First-principles data

Task: estimate the PET-OMAD-S (machine-learned potential) result for C2TiV2 [#166].
Answer: volume of the conventional unit cell (hexagonal axes, Z = 3) 154.9 Å³ and volume per atom 10.32 Å³

Q: What does r2SCAN+U give for CrF6Zn [#148]?
A: The volume of the conventional unit cell (hexagonal axes, Z = 3) is 286.6 Å³.

Q: What does PBE give for BaCuS4V [#125]?
A: The volume of the conventional unit cell is 355.9 Å³, the number of formula units Z is 2 and the volume per atom is 25.42 Å³.

Q: What does rVV10 give for infinite-layer LaNiO2?
A: The volume of the conventional unit cell (Z = 1) is 54.24 Å³ and the volume per atom is 13.56 Å³.